Simulation summary

orthorhombic CrOBr (chromium oxybromide) (space group Pmmn, No. 59) | r2SCAN+U+rVV10 shifted to the HSE06 gap | na(589 nm): 2.35 | refractive index for 589 nm light polarised parallel to the b-axis: 2.15 | n (E ∥ c, λ = 589 nm): 2.24
tetragonal Li2N8OSi4Sr4 (space group P4/mnc, No. 128) | r2SCAN shifted to the HSE06 gap | refractive index at 589 nm (E ⊥ c): 2.08 | n (E ∥ c, λ = 589 nm): 2.06
trigonal AgZnIrF6 (silver zinc iridium fluoride) (space group P-31c, No. 163) | r2SCAN shifted to the HSE06 gap | refractive index at 589 nm (E ⊥ c): 1.67 | n (E ∥ c, λ = 589 nm): 1.64
rhombohedral I6O18Rb2Rh (space group R-3, No. 148) | r2SCAN shifted to the HSE06 gap | refractive index at 589 nm (E ⊥ c): 2.18 | n (E ∥ c, λ = 589 nm): 2.17
LaCeAsO2 (space group I4mm) | r2SCAN shifted to the HSE06 gap | refractive index at 589 nm (E ⊥ c): 1.62 | n (E ∥ c, λ = 589 nm): 1.54
monoclinic C12H9F6N4P (space group P21, No. 4) | r2SCAN+rVV10 shifted to the HSE06 gap | refractive index for 589 nm light polarised at an angle of 43° to the a-axis: 1.55 | refractive index for 589 nm light polarised parallel to the b-axis: 1.72 | refractive index at 41° from [001] at a wavelength of 589 nm: 1.79
orthorhombic TaMoO4 (tantalum molybdenum oxide) (space group Cmmm, No. 65) | r2SCAN+U shifted to the HSE06 gap | na(589 nm): 2.75 | refractive index for 589 nm light polarised parallel to the b-axis: 2.30 | n (E ∥ c, λ = 589 nm): 2.56
monoclinic Ca4Bi2O (calcium bismuth oxide) (space group P21/m, No. 11) | r2SCAN shifted to the HSE06 gap + SOC | refractive index n for 589 nm light polarised almost normal to the a–b plane: 3.53 | refractive index for 589 nm light polarised at an angle of 8° to the a-axis: 3.66 | refractive index for 589 nm light polarised parallel to the b-axis: 3.81
BaMoSbO6 (space group P312) | r2SCAN+U shifted to the HSE06 gap | refractive index at 589 nm (E ⊥ c): 2.18 | n (E ∥ c, λ = 589 nm): 2.02
trigonal C4H8CdF4MoN2O4 (space group P3221, No. 154) | r2SCAN+rVV10 shifted to the HSE06 gap | refractive index at 589 nm (E ⊥ c): 1.75 | n (E ∥ c, λ = 589 nm): 1.71
monoclinic BaO8P2Si (space group C2/m, No. 12) | r2SCAN shifted to the HSE06 gap | refractive index for 589 nm light polarised at an angle of 5° to the a-axis: 1.64 | refractive index for 589 nm light polarised parallel to the b-axis: 1.64 | refractive index n for 589 nm light polarised almost normal to the a–b plane: 1.67
monoclinic LiYI4 (lithium yttrium iodide) (space group P2/m, No. 10) | r2SCAN shifted to the HSE06 gap + SOC | refractive index at 44° from [001] at a wavelength of 589 nm: 2.10 | refractive index for 589 nm light polarised parallel to the b-axis: 2.15 | refractive index for 589 nm light polarised at an angle of 26° to the a-axis: 2.20
triclinic C6H10N8O5 (space group P-1, No. 2) | r2SCAN+rVV10 shifted to the HSE06 gap | 589 nm index of refraction with vibration direction approximately normal to (100): 1.48 | refractive index at 14° from [001] at a wavelength of 589 nm: 1.86 | refractive index at 589 nm for light polarized at 18° to b: 1.89
trigonal MgNi2F6 (magnesium nickel fluoride) (space group P-31m, No. 162) | r2SCAN+U shifted to the HSE06 gap | refractive index at 589 nm (E ⊥ c): 1.52 | n (E ∥ c, λ = 589 nm): 1.50
trigonal RbTlMoBr6 (rubidium thallium molybdenum bromide) (space group P-31c, No. 163) | r2SCAN+U+rVV10 shifted to the HSE06 gap | refractive index at 589 nm (E ⊥ c): 2.15 | n (E ∥ c, λ = 589 nm): 2.22
Hg2C2S3I4 (space group P21/c) | r2SCAN+rVV10 shifted to the HSE06 gap | refractive index at 27° from [001] at a wavelength of 589 nm: 2.37 | refractive index for 589 nm light polarised parallel to the b-axis: 2.47 | refractive index for 589 nm light polarised at an angle of 26° to the a-axis: 3.04
orthorhombic KCoF4 (potassium cobalt fluoride) (space group Cmcm, No. 63) | r2SCAN+U shifted to the HSE06 gap | na(589 nm): 1.52 | refractive index for 589 nm light polarised parallel to the b-axis: 1.61 | n (E ∥ c, λ = 589 nm): 1.52
monoclinic CCl3Th2 (space group C2/m, No. 12) | r2SCAN+rVV10 shifted to the HSE06 gap | refractive index for 589 nm light polarised at an angle of 20° to the a-axis: 1.40 | refractive index for 589 nm light polarised parallel to the b-axis: 2.64 | refractive index at 48° from [001] at a wavelength of 589 nm: 2.37
monoclinic SrAuScTe3 (strontium gold scandium telluride) (space group P21/m, No. 11) | r2SCAN+rVV10 shifted to the HSE06 gap | refractive index for 589 nm light polarised parallel to the b-axis: 3.77 | refractive index at 22° from [001] at a wavelength of 589 nm: 3.88 | refractive index for 589 nm light polarised at an angle of 36° to the a-axis: 4.04
orthorhombic CsPaMoO6 (cesium protactinium molybdenum oxide) (space group Imma, No. 74) | r2SCAN shifted to the HSE06 gap | na(589 nm): 2.33 | refractive index for 589 nm light polarised parallel to the b-axis: 2.29 | n (E ∥ c, λ = 589 nm): 2.30
monoclinic K2LaAcTe4 (potassium lanthanum actinium telluride) (space group P2/m, No. 10) | r2SCAN shifted to the HSE06 gap + SOC | index of refraction at 589 nm for light polarized perpendicular to the ab-plane: 2.52 | refractive index for 589 nm light polarised parallel to the b-axis: 2.76 | na(589 nm): 2.76
baghdadite (Ca3O9Si2Zr) | r2SCAN shifted to the HSE06 gap | refractive index for 589 nm light polarised parallel to the b-axis: 1.74 | refractive index at 23° from [001] at a wavelength of 589 nm: 1.75 | refractive index for 589 nm light polarised at an angle of 22° to the a-axis: 1.77 [experimental value: refractive index 1.658 (baghdadite, single crystal, at 589 nm, middle principal value, natural, about 11% Ti on Zr site)]
orthorhombic Li8PoSb2 (space group Immm, No. 71) | r2SCAN shifted to the HSE06 gap | na(589 nm): 3.13 | refractive index for 589 nm light polarised parallel to the b-axis: 3.39 | n (E ∥ c, λ = 589 nm): 3.30
orthorhombic LiMgO4Sb (space group Imma, No. 74) | r2SCAN shifted to the HSE06 gap | na(589 nm): 1.74 | refractive index for 589 nm light polarised parallel to the b-axis: 1.80 | n (E ∥ c, λ = 589 nm): 1.80